PBEsol run on CaLaMn₂O₆ (Fm3̄m) finished: unit cell volume = 436.4 Å³, number of formula units Z = 4, volume per atom = 10.91 Å³
PBE run on strontium plumbate (Pm3̄m) finished: volume of the unit cell (5 atoms) = 79.02 Å³
r2SCAN+rVV10 run on Ag₂BeSnTe₄ (I4̄) finished: unit-cell volume = 476.5 Å³, number of formula units Z = 2
r²SCAN run on Li2Ni12P7 (P-6) finished: volume of the conventional unit cell = 243.0 Å³, number of formula units Z = 1, volume per atom = 11.57 Å³
PBEsol run on ordered Cd₀.₅Hg₀.₂₅Zn₀.₂₅S (P1) finished: unit cell volume = 375.1 Å³, number of atoms in the cell = 16
SevenNet-0 (machine-learned potential) run on barium hexafluoroplumbate (R3̄m) finished: cell volume V (hexagonal axes) = 400.1 Å³, number of atoms in the cell = 24
vdW-DF3-opt1 run on NbHfB₂ (Amm2) finished: unit-cell volume (8 atoms) = 95.71 Å³
rVV10 run on ZrTiS4 (P2/m) finished: volume of the conventional unit cell = 127.9 Å³, number of atoms in the cell = 6, volume per atom = 21.32 Å³
BLYP run on VW3 (P4/mmm) finished: volume of the conventional unit cell (4 atoms) = 64.16 Å³, volume per atom = 16.04 Å³
r²SCAN run on LaRu₂P₂ (I4/mmm) finished: cell volume V (10 atoms) = 177.9 Å³
r2SCAN+rVV10 run on CdSn₂I₃Br₃ (Cm) finished: unit cell volume (18 atoms) = 643.8 Å³
r²SCAN run on Hf₂CuGaGe₂ (Immm) finished: cell volume (Z = 2) = 199.7 Å³